Calculated properties

crystal	symmetry	system	method	result
ScB3O6	C2	positive charge carriers (holes)	HSE06 + spin-orbit coupling	Seebeck coefficient at 900 K (doping 1e+18 per cm³) 739 μV/K; Seebeck coefficient at 900 K (doping 1e+19 per cm³) 540 μV/K; Seebeck coefficient at 900 K (doping 1e+20 per cm³) 343 μV/K; Seebeck coefficient at 900 K (doping 1e+21 per cm³) 153 μV/K
Sr4BiO(PO4)3	P21/m	-	r2SCAN	electrons per atom (filled shells, O 2p) 5.1; band centre from the valence band top (filled shells, O 2p) -2.80 eV
Tl2PaSb2S6	C2/m	-	r2SCAN+rVV10 shifted to the HSE06 gap	refractive index at long wavelengths 2.85; electronic permittivity 8.12; refractive index at 589 nm 3.03; birefringence at long wavelengths 0.204; birefringence at 589 nm 0.184; onset of direct absorption at 1 per μm 1.87 eV
Sr2CrF6	Cmce	-	PBEsol+DMFT	largest lasting moment of a d shell in the paramagnet 3.919 μB; largest instantaneous moment of a d shell 3.949 μB
Mo5Ge3C	P63/mcm	-	r2SCAN	highest phonon frequency 682 cm-1; mean phonon frequency 228 cm-1; Debye temperature of the mean phonon frequency 437 K; widest phonon gap 196 cm-1; zero point energy 42.3 meV/atom; isochoric specific heat at 298 K 0.281 J/(g K)
VNiRuGa	I-4m2	-	r2SCAN	unscreened plasma energy of free electrons 1.55 eV; least unscreened plasma energy over polarisations 1.14 eV; lowest plasmon 18.08 eV; sunlight absorbed by an opaque piece 40 %; daylight through a 10 nm film 10 %; width of hyperbolic range 0.00 eV
Sr4Sn3O10	I4/mmm	-	PBEsol	volume 14.0 Å³ per atom
In6PAs3Sb2	P-4m2	-	PET-OMat-S (machine-learned potential)	lowest optical phonon at the zone centre (negative if imaginary) 31.81 cm⁻¹; mean lattice thermal conductivity at 300 K 8.843 W/(m K); lattice thermal conductivity across the c axis at 300 K 9.645 W/(m K); lattice thermal conductivity along the c axis at 300 K 7.238 W/(m K); mean lattice thermal conductivity at 300 K with a single isotope of each element 8.864 W/(m K)